Al<sub>2</sub>SrTe<sub>4</sub> (P4/nbm, #125); r2SCAN meta-GGA; net magnetic moment 0.00 μB per formula unit
TaTl<sub>3</sub>O<sub>4</sub> (Pmn2<sub>1</sub>, #31); HSE06 hybrid DFT; net magnetic moment 0.00 μB per formula unit
Cd2FeO4 (P21/c); r²SCAN+U; net magnetic moment 0.00 μB per formula unit
NiBO2 (I-42d); r²SCAN+U; net magnetic moment 1.0 μB per formula unit
InMnF<sub>3</sub> (Pm-3m, #221); r²SCAN+U; net magnetic moment 0.00 μB per formula unit
CrF<sub>3</sub> (P4<sub>2</sub>/mnm, #136); r²SCAN+U; net magnetic moment 0.00 μB per formula unit
MgScSi (Pnma, #62); r2SCAN meta-GGA; net magnetic moment 0.31 μB per formula unit
CsCl-type BePd; r2SCAN meta-GGA; net magnetic moment 0.00 μB per formula unit
Pd<sub>2</sub>Co<sub>2</sub>SiGe (P-6m2, #187); GGA-PBE (remark: not the ground state); net magnetic moment 2.30 μB per formula unit
In<sub>4</sub>Rh<sub>5</sub>Mn (P4/mmm, #123); r2SCAN meta-GGA; net magnetic moment 4.74 μB per formula unit
Ag<sub>4</sub>CeCa (Imm2, #44); r2SCAN meta-GGA (remark: the magnetic order is undecided); net magnetic moment 1.27 μB per formula unit
GeAs<sub>2</sub>Se<sub>4</sub> (R-3m, #166); HSE06+D3; net magnetic moment 0.00 μB per formula unit